DFT results

Within r2SCAN+rVV10, Ba₃SbO (space group Pm-3m, No. 221) is found to have a CIE L* of 53, a CIELAB a* (+ red, − green) of -9, a color parameter b* of -17 and a CIELAB chroma C* of 19.
Ga₂InNi (space group Cmcm, No. 63) was studied in r²SCAN, where its CIE L* equals 86, its CIELAB a* (+ red, − green) equals -2, its color parameter b* equals 3 and its CIELAB chroma C* equals 3.